Ba4Al3InSn4H4 in #156
functional: r2SCAN
remark: doubtful: two programs disagree under PBEsol
hole mass (harmonic mean over directions): 0.156 m_e

orthorhombic ferrous disulfide, -1.2% uniaxial strain along [010]
functional: optB88-vdW
hole mass (harmonic mean over directions): 0.738 m_e

Ge2SeS in #8
functional: r2SCAN+rVV10
remark: doubtful: the gap is so narrow that the bands may be inverted
hole mass (harmonic mean over directions): 0.655 m_e

InSb3STe3Se2 in Cm
functional: r2SCAN+D3(BJ)
hole mass (harmonic mean over directions): 0.376 m_e
highest zone-centre vibration of the computed cell: 230.2 cm⁻¹
energy of mixing from InSb3STe5 and InSb3SSe5 in the Cm structure: -10.64 meV/atom

Zn2Ge2PAs3 in C2
functional: PBEsol+SOC
hole mass (harmonic mean over directions): 0.074 m_e

Na2CdGeS4 in #121
functional: PBEsol
hole mass (harmonic mean over directions): 1.385 m_e
shear modulus (Hill average): 6.90 GPa
Young's modulus (Hill average): 19.57 GPa
elastic constant C11: 47.24 GPa
elastic constant C12: 40.27 GPa

BeZnGeSiAs4 in I-4
functional: PBEsol
hole mass (harmonic mean over directions): 0.159 m_e
shear modulus (Hill average): 48.01 GPa
Young's modulus (Hill average): 118.7 GPa
elastic constant C11: 120.0 GPa
elastic constant C12: 52.54 GPa

Na2N3Br in #127
functional: r2SCAN
remark: doubtful
hole mass (harmonic mean over directions): 1.308 m_e

β-acetonitrile (ethanenitrile), at 3 GPa
functional: MN15-L
hole mass (harmonic mean over directions): 1.450 m_e

TiSSe in #24, -1% uniaxial strain along [010]
functional: WC
hole mass (harmonic mean over directions): 0.751 m_e

Rb2K2BeAs2 in #166
functional: r2SCAN
hole mass (harmonic mean over directions): 1.857 m_e

Li3AgBr4 in #121
functional: PBEsol+D3(BJ)
remark: doubtful
hole mass (harmonic mean over directions): 1.373 m_e

ZnGePAs in #9
functional: r2SCAN+D3(BJ)
hole mass (harmonic mean over directions): 0.180 m_e

ZnPb2HgS4 in #111
functional: PBEsol+U
hole mass (harmonic mean over directions): 0.650 m_e

HfTiZr2S6Se2 in #8
functional: r2SCAN+D3(BJ)
hole mass (harmonic mean over directions): 0.686 m_e
highest zone-centre vibration of the computed cell: 335.2 cm⁻¹

Ga5N3As2 in C2
functional: r2SCAN
hole mass (harmonic mean over directions): 0.231 m_e